Computed values

MgRh2Ir (space group Cmmm, No. 65)
functional: DFT (r2SCAN)
bulk modulus: 227 GPa

PdAlO2 (space group R-3m, No. 166)
functional: DFT (r2SCAN)
phonon resistivity ρph perpendicular to c at T = 300 K: 2.714 μΩ cm
phonon-induced electrical resistivity in the c direction at 300 K: 58.82 μΩ cm
electron-phonon mass enhancement parameter λ: 0.065
electron mean free path at 300 K: 60.04 nm